DFT results

[r²SCAN] Y3MgRh4 in R-3m: C11 = 175 GPa, C12 = 86.5 GPa, C13 = 88.0 GPa, C33 = 175 GPa, C44 = 45.8 GPa, C14 = 3.1 GPa